Cr2VTe3 (P6_3/mcm) by r²SCAN+rVV10 → volume 23.1 Å³ per atom
LuScAl6 (Fm-3m) by r2SCAN → density 4.52 g/cm³, energy above competing phases 6 meV/atom, cohesive energy 4.20 eV/atom, states at Fermi level 0.26 per eV per atom
Ba3MgAg (Cmcm) by r2SCAN → energy above hull 62 meV/atom, cohesive energy 2.21 eV/atom, density 4.15 g/cm³
WAs (Pnma) by r2SCAN → longest distance from W to its first shell of neighbours 2.821 Å